DFT results

CsTlGa₂Br₈ (R3̄, #148) by DFT-r2SCAN -> r2SCAN band gap before spin-orbit correction 3.79 eV